Calculated properties

r²SCAN+SOC run on BiCa₂ (space group #139), electrons in the conduction band (remark: The undoped crystal's own electrons and holes change the coefficient by 10 μV/K or more up to 10¹⁹ per cm³ at 300 K, up to 10²⁰ at 600 K and up to 10²⁰ at 900 K, and the second set's often at heavier doping and lower temperature too. Those values hang on the gap, and on giving electrons and holes the same relaxation time. r2SCAN usually makes a gap too narrow. HSE06 gives these bands a gap of 0.44 eV) finished: S (300 K, doping 1e+18 cm⁻³) = -98 μV/K, S (300 K, doping 1e+19 cm⁻³) = -222 μV/K, S (300 K, doping 1e+20 cm⁻³) = -139 μV/K, S (300 K, doping 1e+21 cm⁻³) = -23 μV/K
r²SCAN with HSE06 band edges run on Cd₂Na₁₄O₉ (space group #147), lithium substituting for cadmium (Li_{Cd}), in the growth environment that most promotes this defect (remark: further charges may be stable) finished: formation energy at the VBM for charge state +1 = 1.14 eV, formation energy at the VBM for charge state -1 = 2.28 eV
r²SCAN+SOC run on PdSnZr (space group #216), electrons in the conduction band (remark: The undoped crystal's own electrons and holes change the coefficient by 10 μV/K or more up to 10¹⁸ per cm³ at 600 K and up to 10¹⁹ at 900 K, and the second set's often at heavier doping and lower temperature too. Those values hang on the gap, and on giving electrons and holes the same relaxation time. HSE06 gives these bands a gap of 0.63 eV) finished: S (600 K, doping 1e+18 cm⁻³) = -352 μV/K, S (600 K, doping 1e+19 cm⁻³) = -432 μV/K, S (600 K, doping 1e+20 cm⁻³) = -247 μV/K, S (600 K, doping 1e+21 cm⁻³) = -88 μV/K
r²SCAN run on Ag2HgSnTe2S2 (space group C2), (010) surface (remark: may be polar) finished: surface energy σ = 0.29 J m⁻²
r²SCAN+rVV10 with HSE06 band edges run on InGaAs2 (space group I-42d), Ni on Ga's site finished: zero-phonon line for electron capture in charge state 0 = 0.43 eV, dFC (electron capture, initial charge state 0) = 0.16 eV, avg. phonon energy (e⁻ capture at q = 0) = 19 meV, lower bound on the Huang–Rhys factor S for electron capture in charge state 0 = 8.4, classical barrier height Eb for radiationless electron capture at defect charge 0 = 0.12 eV, emission peak energy for radiative electron capture in charge state 0 = 0.28 eV
r²SCAN+rVV10 run on Cl₆In₂TlTm (space group #148) (remark: 4f levels left out) finished: E_above_hull = 32 meV per atom, volumetric mass density = 4.39 g/cm3, formation energy with SOC = -1.692 eV per atom
r²SCAN run on AsIn₃O₇ (space group #20) finished: effective hole mass parallel to a = 0.80 m0, hole mass parallel to the c-axis = 1.7 m0, hole effective mass along [010] = 5.6 m0
PET-OMat-S (machine-learned potential) run on Ag₃Mo (space group #47) finished: ΔHf = 0.44 eV per atom
r²SCAN+rVV10 run on Cl₆PbPu (space group #148) finished: Pu local moment = 3.87 μ_B
r²SCAN run on Al2S3 (space group I41/amd) finished: n(Al 3p) per atom summed over filled states = 1.6, n(S 3p) per atom summed over filled states = 4.7, barycentre of the filled part of the S 3p band referenced to the valence band edge Ev = -2.88 eV
PBEsol run on HfY₄Zn₆Zr (space group #12) finished: lowest ω_opt(Γ) (< 0 if imaginary) = 63.37 1/cm
r²SCAN run on C₃MnSc₂ (space group #55) finished: n(Sc 3d) per atom summed over filled states = 1.8, occupied Sc 3d band center relative to the Fermi level = -3.20 eV, n(Mn 3d) per atom summed over filled states = 5.6, occupied Mn 3d band center relative to the Fermi level = -2.75 eV, n(C 2p) per atom summed over filled states = 3.4, occupied C 2p band center relative to the Fermi level = -4.09 eV
r²SCAN run on Pd9Si2Sb (space group P4/mmm) finished: L* = 84, a* = -1, CIE 1976 b* coordinate = 1, CIE 1976 a,b chroma = 1
r²SCAN+rVV10 run on C₁₉H₁₇NaO₁₉Zn₃ (space group #1) finished: mh* (17° from a*) = 8.6 m0, hole effective mass at 11° from [011] = 24 m0, hole mass 19° off the ab-plane normal = 40 m0
r²SCAN run on O₁₂Sc₆Te (space group #148) finished: static dielectric constant ε0 = 17.8
rigid-ion Morse (force field) run on CaO₅Zn₄ (space group #139) (remark: without LO-TO splitting) finished: ω_max(Γ) = 724 1/cm